r2SCAN run on Nb₄SnC₂Te in #187 finished: DOS(EF) = 0.50 per eV per atom
r²SCAN+rVV10 run on K₂AgI₄ in #11 finished: DOS(EF) = 0.093 per eV per atom
r2SCAN run on Sc₂FeRuRh₄B₂ in #127 finished: DOS(EF) = 0.23 per eV per atom
r2SCAN run on Co₆Ni₃Ir in #11 finished: DOS(EF) = 0.62 per eV per atom
r2SCAN run on YScPd₂ in #123 finished: DOS(EF) = 0.59 per eV per atom
r2SCAN run on Zr₂CP in #194 finished: DOS(EF) = 0.42 per eV per atom
r2SCAN run on BaPdCu₂Ga₄ in #166 finished: DOS(EF) = 0.35 per eV per atom
r2SCAN run on Sc₆GaAs₂ in #189 finished: DOS(EF) = 0.52 per eV per atom
r2SCAN run on MgMnGa2 in P4/mmm finished: DOS(EF) = 0.32 per eV per atom
r2SCAN run on CuAu in #51 finished: DOS(EF) = 0.30 per eV per atom
r2SCAN run on BaCaPt₂Sn₄ in #38 finished: DOS(EF) = 0.34 per eV per atom
r2SCAN run on Ta₃W₂Mo in #65 finished: DOS(EF) = 0.72 per eV per atom
r2SCAN run on Pd8InGe2 in Immm finished: DOS(EF) = 0.31 per eV per atom
r2SCAN run on BaInGa in #129 finished: DOS(EF) = 0.15 per eV per atom
r2SCAN run on Bi2ScIrO8 in Cmmm finished: DOS(EF) = 0.25 per eV per atom
r2SCAN run on Sc4C7 in P21/c finished: DOS(EF) = 0.030 per eV per atom
r2SCAN run on Sc₂Hf₃ZrN₆ in #12 finished: DOS(EF) = 0.25 per eV per atom
r2SCAN run on Mg6RhGa12 in R-3 finished: DOS(EF) = 0.31 per eV per atom
r²SCAN+U run on AgCuIrO₄ in #74 finished: DOS(EF) = 0.34 per eV per atom
r2SCAN run on Mg₅Ag₅Zn₂ in #166 finished: DOS(EF) = 0.29 per eV per atom
r2SCAN run on La₂Pt₃AuZn₄ in #115 finished: DOS(EF) = 0.51 per eV per atom
r2SCAN run on ScCu₉Sn₂ in #166 finished: DOS(EF) = 0.50 per eV per atom
r2SCAN run on Fe₂CoCuN in #123 finished: DOS(EF) = 0.79 per eV per atom
r2SCAN run on La3Ga5TaO14 in P321 finished: DOS(EF) = 0.15 per eV per atom